Calculated properties

| Crystal | Functional | Result |
|---|---|---|
| GaSb/InAs0.9375Sb0.0625 heterostructure on InAs(110) | HSE06 + SOC | barrier height for electrons going from GaSb to InAs0.9375Sb0.0625 -0.929 eV; barrier height for holes going from GaSb to InAs0.9375Sb0.0625 0.530 eV; computed band gap of GaSb 0.619 eV; computed band gap of InAs0.9375Sb0.0625 0.221 eV |
| In0.3125Al0.6875As0.375Sb0.625/AlAs0.125Sb0.875 on GaSb(001) | HSE06 + SOC | barrier height for electrons going from In0.3125Al0.6875As0.375Sb0.625 to AlAs0.125Sb0.875 0.197 eV; barrier height for holes going from In0.3125Al0.6875As0.375Sb0.625 to AlAs0.125Sb0.875 0.019 eV; computed band gap of In0.3125Al0.6875As0.375Sb0.625 1.292 eV; computed band gap of AlAs0.125Sb0.875 1.508 eV |
| Al0.1875Ga0.8125N/AlN heterostructure on Al0.875Ga0.125N(10−10) | HSE06 + SOC | barrier height for electrons going from Al0.1875Ga0.8125N to AlN 1.04 eV; computed band gap of Al0.1875Ga0.8125N 3.81 eV; computed band gap of AlN 5.60 eV |
| β-Al0.75In0.5Ga0.75O3/β-Al1.25In0.5Ga0.25O3 heterostructure on β-Ga2O3(010) | a dielectric-dependent hybrid + SOC | barrier height for electrons going from β-Al0.75In0.5Ga0.75O3 to β-Al1.25In0.5Ga0.25O3 0.449 eV; computed band gap of β-Al0.75In0.5Ga0.75O3 4.96 eV; computed band gap of β-Al1.25In0.5Ga0.25O3 5.59 eV |
| InAs0.0625P0.9375/In0.75Al0.25As heterostructure on GaSb(001) | HSE06 + SOC | barrier height for electrons going from InAs0.0625P0.9375 to In0.75Al0.25As -0.122 eV; barrier height for holes going from InAs0.0625P0.9375 to In0.75Al0.25As -0.147 eV; computed band gap of InAs0.0625P0.9375 0.901 eV; computed band gap of In0.75Al0.25As 0.631 eV |
| Si0.875Sn0.125/Si0.34375Ge0.65625 heterostructure on Si0.34375Ge0.65625(001) | HSE06 + SOC | barrier height for electrons going from Si0.875Sn0.125 to Si0.34375Ge0.65625 0.312 eV; barrier height for holes going from Si0.875Sn0.125 to Si0.34375Ge0.65625 -0.191 eV; computed band gap of Si0.875Sn0.125 0.816 eV; computed band gap of Si0.34375Ge0.65625 0.937 eV |
| In0.3125Al0.6875As0.5625P0.4375/In0.5Al0.5As0.1875P0.8125 on GaAs(001) | HSE06 + SOC | barrier height for electrons going from In0.3125Al0.6875As0.5625P0.4375 to In0.5Al0.5As0.1875P0.8125 0.034 eV; barrier height for holes going from In0.3125Al0.6875As0.5625P0.4375 to In0.5Al0.5As0.1875P0.8125 0.142 eV; computed band gap of In0.3125Al0.6875As0.5625P0.4375 1.949 eV; computed band gap of In0.5Al0.5As0.1875P0.8125 2.126 eV |
| In0.875Al0.125P/In0.625Ga0.375As heterostructure on InP(001) | HSE06 + SOC | barrier height for electrons going from In0.875Al0.125P to In0.625Ga0.375As -0.544 eV; barrier height for holes going from In0.875Al0.125P to In0.625Ga0.375As -0.493 eV; computed band gap of In0.875Al0.125P 1.573 eV; computed band gap of In0.625Ga0.375As 0.536 eV |